According to TASK, Sb2Ga2Se3Te3 in P2/m, #10 (+3.6% shear strain between [010] and [100]) has a DOS near EF (about ±0.2 eV) of 0.311 states/eV per atom.
According to r²SCAN+rVV10, Zr2InN MAX phase (-1.6% biaxial strain in the (0001) plane) has a DOS near EF (about ±0.2 eV) of 0.380 states/eV per atom, an elastic strain energy of 7.261 meV per atom and a mean in-plane stress σ∥ (positive = tensile) of -4.463 GPa.
At the optB86b-vdW level, CaZnBi in I4/mmm, #139 shows a DOS near EF (about ±0.2 eV) of 0.297 states/eV per atom.
At the PBEsol level, Sc4As3S in Cmmm, #65 (-1% biaxial strain in the (001) plane) shows a DOS near EF (about ±0.2 eV) of 0.232 states/eV per atom, an elastic strain energy of 2.441 meV per atom and a mean in-plane stress σ∥ (positive = tensile) of -2.061 GPa.
At the HSE06 level, the (0001) surface of RuRh3 in P63/mmc (4.3 Å film) (remark: doubtful) shows a DOS near EF (about ±0.2 eV) of 1.062 states/eV per atom.
According to rSCAN, Ti6GaN in R-3 has a DOS near EF (about ±0.2 eV) of 0.842 states/eV per atom.
At the r2SCAN level, Sr4PdAu3 in Pmm2, #25 (-0.75% uniaxial strain along [001]) (remark: doubtful) shows a DOS near EF (about ±0.2 eV) of 0.467 states/eV per atom.
According to HSEsol, the (10-10) surface of Ti3W3Al2 in R32 (6.1 Å film) has a DOS near EF (about ±0.2 eV) of 0.584 states/eV per atom.
At the r2SCAN level, B2 PdAl in Pm-3m, #221 (+1.12% shear strain between [110] and [001]) shows a DOS near EF (about ±0.2 eV) of 0.299 states/eV per atom, a mean carrier speed at the Fermi energy of 11.01 10⁵ m/s, an elastic strain energy of 0.531 meV per atom and a shear stress of 1.083 GPa.
At the r2SCAN level, Cu2HgPbSe2Te2 in C2, #5 shows a DOS near EF (about ±0.2 eV) of 0.243 states/eV per atom.
According to PBEsol+SOC, Cu3Sn2Sb in P4/mmm, #123 (remark: doubtful) has a DOS near EF (about ±0.2 eV) of 0.400 states/eV per atom.
According to MS-PBEl, ZrPd in P4/nmm, #129 has a DOS near EF (about ±0.2 eV) of 0.881 states/eV per atom and a mean carrier speed at the Fermi energy of 2.869 10⁵ m/s.
At the PBEsol level, Cu2Al3 in P-3m1, #164 (+2.4% uniaxial strain along [1-100]) shows a DOS near EF (about ±0.2 eV) of 0.275 states/eV per atom, an elastic strain energy of 2.549 meV per atom and a uniaxial stress (+ tensile, − compressive) of 2.349 GPa.
At the PBEsol level, ScCr2Ge2 in I4/mmm (-1.5% biaxial strain in the (001) plane, other dimensions held) shows a DOS near EF (about ±0.2 eV) of 0.521 states/eV per atom, a maximum local spin moment of 1.727 μB, an elastic strain energy of 5.684 meV per atom and a mean in-plane stress σ∥ (positive = tensile) of -3.839 GPa.
At the r2SCAN level, Ni5Sn in Cmmm (+3% biaxial strain in the (001) plane) (remark: doubtful: the average over energy may be far from the value at the Fermi level itself, and can even change the other way) shows a DOS near EF (about ±0.2 eV) of 1.352 states/eV per atom.
At the r2SCAN level, the (11-20) face of Mg3Hf2 in R-3m, #166 (9.5 Å film) shows a DOS near EF (about ±0.2 eV) of 0.703 states/eV per atom.